Computed values

[r2SCAN] Tl2YLaTe3S (Pm): volume of the unit cell (Z = 1) = 279.1 Å³
[PBEsol] Pt2USi2 (I4/mmm): unit cell volume = 164.5 Å³, number of atoms in the cell = 10, volume per atom = 16.45 Å³
[PBEsol+D3(BJ)] Zr2LaKO6 (I-42m): unit cell volume = 268.2 Å³, number of formula units Z = 2
[r2SCAN+rVV10] InZn3PSe3 (R3m): conventional cell volume (hexagonal axes) = 559.4 Å³, number of formula units Z = 3, volume per atom = 23.31 Å³
[PBEsol] HgBaKSb (P4/nmm): cell volume V = 279.2 Å³, number of formula units Z = 2, volume per atom = 34.90 Å³
[PBEsol] Pt3Yb (Pm-3m): volume of the conventional unit cell (4 atoms) = 65.87 Å³
[r2SCAN] Al2GaP3 (P3m1): unit cell volume = 123.5 Å³, number of formula units Z = 1, volume per atom = 20.58 Å³
[PBEsol] BiMg2Ca4AsSb2 (Pm): unit cell volume = 280.3 Å³, number of formula units Z = 1, volume per atom = 28.03 Å³
[r2SCAN] InNbZr2 (P4/mmm): cell volume V = 85.24 Å³, number of formula units Z = 1
[r2SCAN] Zr5Sr2N8 (Cm): volume of the unit cell (30 atoms) = 439.5 Å³
[PBEsol] Zn2SeTe (R3m): cell volume V (hexagonal axes, 12 atoms) = 301.8 Å³
[r2SCAN+rVV10] Bi2Pr4O (I4/mmm): volume of the unit cell = 400.0 Å³, number of atoms in the cell = 14, volume per atom = 28.57 Å³
[SevenNet-l3i5 (machine-learned potential)] Cu2O (Pn-3m): volume of the conventional unit cell = 78.39 Å³, number of atoms in the cell = 6, volume per atom = 13.07 Å³
[PBEsol] Al2Ga2P3As (P3m1): cell volume = 167.0 Å³, number of formula units Z = 1
[r2SCAN] Al2MoTi (Immm): cell volume = 123.0 Å³, number of formula units Z = 2
[optB86b-vdW] InF (Cmcm): conventional cell volume = 170.2 Å³, number of atoms in the cell = 8
[LDA] AlGaIn2P4 (P-4m2): unit cell volume (8 atoms) = 176.7 Å³
[PET-OMAD-S+D3(BJ) (machine-learned potential)] SnAl4SiSe2 (I-4): unit cell volume (16 atoms) = 387.1 Å³
[r2SCAN+rVV10] SrGeN (P4/nmm): cell volume V = 110.0 Å³, number of atoms in the cell = 6, volume per atom = 18.33 Å³
[SevenNet-l3i5 (machine-learned potential)] SnTiGe4O12 (C2): unit cell volume (Z = 2) = 492.2 Å³
[r2SCAN+rVV10] Os2As3Se (C2/m): unit cell volume = 418.1 Å³, number of atoms in the cell = 24
[r2SCAN+U] FeRaSi2O6 (P4/mmm): conventional cell volume = 300.8 Å³, number of atoms in the cell = 20
[PBEsol] NbAl2 (P6/mmm): cell volume = 48.09 Å³, number of formula units Z = 1
[PBEsol] Al2InP2N (I-4m2): cell volume = 211.6 Å³, number of formula units Z = 2
[PBEsol] TiNiSi (F-43m): volume of the conventional unit cell = 168.3 Å³, number of atoms in the cell = 12
[PET-OMAD-S (machine-learned potential)] GaNaGeS4 (I-4): unit cell volume = 334.9 Å³, number of formula units Z = 2, volume per atom = 23.92 Å³
[PBE0] RbBO2 (R-3c): unit cell volume (hexagonal axes, 72 atoms) = 1194 Å³
[PBEsol] MgVF6 (I4/mmm): cell volume V = 222.3 Å³, number of formula units Z = 2
[PBEsol] Al3InSb3As (P1): conventional cell volume = 460.0 Å³, number of atoms in the cell = 16
[rSCAN] PtPd2V3 (P4/mmm): unit cell volume = 83.62 Å³, number of formula units Z = 1, volume per atom = 13.94 Å³
[PET-OMat-S (machine-learned potential)] Nb3TaBC3 (Cm): unit cell volume (Z = 2) = 178.3 Å³, volume per atom = 11.14 Å³
[r2SCANh] Mo3AlSc17O36 (P1): unit cell volume = 635.6 Å³, number of formula units Z = 1